First-principles data

| compound | space group | method | remark | result |
|---|---|---|---|---|
| Fe2CoGe | F-43m | r²SCAN | - | magnetic moment per formula unit 5.87 μB |
| InTeBr | P21/c, monoclinic | r2SCAN+rVV10 | - | magnetic moment 0.00 μB per formula unit |
| YFe4Ge2 | Pnnm | r²SCAN | - | total spin moment 9.81 μB per formula unit |
| Ba5Sb2O2 | Ima2 | r2SCAN+rVV10 | - | magnetic moment per formula unit 0.00 μB |
| Li3CoO4 | P-1, triclinic | r2SCAN+U | - | net moment 0.00 μB per formula unit |
| LiOsMoO6 | P42nm, tetragonal | r2SCAN+U | - | magnetic moment 0.00 μB/formula unit |
| diiron silicide | P-3m1, trigonal | GGA-PBEsol | other calculations of this phase find no net moment | net magnetic moment 2.01 μB per formula unit |
| vanadium monoselenide | Cmcm, orthorhombic | r²SCAN | - | total spin moment 0.00 μB/formula unit |
| β-gallium oxyhydroxide | - | HSE06+D3 | - | magnetic moment 0.00 μB/formula unit |
| YMnBi2 | P4/nmm, tetragonal | r²SCAN | - | net magnetic moment 0.00 μB per formula unit |
| Rb2PoCl6 | P42/m | r²SCAN | - | net magnetic moment 0.00 μB/formula unit |
| TiMoReSe6 | P3m1, trigonal | DFT-LDA | - | magnetic moment 0.00 μB per formula unit |